Compound, Symmetry, Functional, Result
LiAlI4, I-4, r²SCAN+rVV10, nearest-neighbour bond length d(Al–I) 2.55 Å; nearest-neighbour bond length d(Li–I) 2.75 Å
Ag2Ge3Br8, C2/m, r²SCAN+rVV10, nearest-neighbour bond length d(Ge–Br) 2.70 Å; nearest-neighbour bond length d(Ag–Br) 2.81 Å
Eu2GeOsO8, C2, r2SCAN, nearest-neighbour bond length d(Ge–O) 1.74 Å; nearest-neighbour bond length d(Os–O) 1.80 Å; nearest-neighbour bond length d(Eu–O) 2.30 Å
Sc4Zr3O12, P1, r2SCAN, nearest-neighbour bond length d(Sc–O) 2.05 Å; nearest-neighbour bond length d(Zr–O) 2.05 Å
Y3TaO7, P-1, r2SCAN, nearest-neighbour bond length d(Ta–O) 1.96 Å; nearest-neighbour bond length d(Y–O) 2.18 Å
V9Cu, Cmmm, r2SCAN, shortest Cu–Cu bond length 2.50 Å; shortest V–V bond length 2.50 Å
AgBi2Se4, C2/m, r²SCAN+rVV10, nearest-neighbour bond length d(Ag–Se) 2.67 Å; nearest-neighbour bond length d(Bi–Se) 2.81 Å
Mg7In2Ga2, C2/m, r2SCAN, nearest-neighbour bond length d(Mg–Ga) 2.73 Å; nearest-neighbour bond length d(Mg–In) 3.00 Å
Ca5Zn4, C2/m, r2SCAN, shortest Zn–Zn bond length 2.53 Å; nearest-neighbour bond length d(Ca–Zn) 3.09 Å
La2Au4InSn3, P-4m2, r2SCAN, nearest-neighbour bond length d(Au–Sn) 2.64 Å; nearest-neighbour bond length d(Au–In) 2.78 Å; nearest-neighbour bond length d(La–Sn) 3.48 Å
SrCa2Pd2, C2/c, r2SCAN, nearest-neighbour bond length d(Ca–Pd) 2.87 Å; nearest-neighbour bond length d(Sr–Pd) 3.17 Å
Ta7Ir6, R-3m, r2SCAN, shortest Ir–Ir bond length 2.59 Å; nearest-neighbour bond length d(Ta–Ir) 2.62 Å; shortest Ta–Ta bond length 2.64 Å
CaNi3Ga2, P6/mmm, r2SCAN, nearest-neighbour bond length d(Ni–Ga) 2.41 Å; nearest-neighbour bond length d(Ca–Ga) 3.01 Å
ordered ScAs0.2P0.8, I4/m, r2SCAN, nearest-neighbour bond length d(Sc–P) 2.64 Å; nearest-neighbour bond length d(Sc–As) 2.68 Å
Li4PN3, Cc, r2SCAN, nearest-neighbour bond length d(P–N) 1.58 Å; nearest-neighbour bond length d(Li–N) 1.95 Å
Cs3NpCl6, C2/m, r²SCAN+rVV10, nearest-neighbour bond length d(Np–Cl) 2.73 Å; nearest-neighbour bond length d(Cs–Cl) 3.32 Å
TbZnB5O10, P2_1/c, r2SCAN, nearest-neighbour bond length d(B–O) 1.34 Å; nearest-neighbour bond length d(Zn–O) 2.03 Å; nearest-neighbour bond length d(Tb–O) 2.26 Å
Sr12RhAu6, R-3, r2SCAN, nearest-neighbour bond length d(Sr–Rh) 2.91 Å; nearest-neighbour bond length d(Sr–Au) 3.08 Å
LiSr4Tl3, R-3m, r2SCAN, nearest-neighbour bond length d(Sr–Tl) 3.46 Å; nearest-neighbour bond length d(Li–Sr) 3.57 Å
NiRhBO5, P-1, r²SCAN+U, nearest-neighbour bond length d(B–O) 1.47 Å; nearest-neighbour bond length d(Rh–O) 1.86 Å; nearest-neighbour bond length d(Ni–O) 1.91 Å